Computed values

CeK2NpTe4 [P2/m] was studied in r2SCAN+rVV10, where its unit cell volume (8 atoms) equals 298.2 Å³.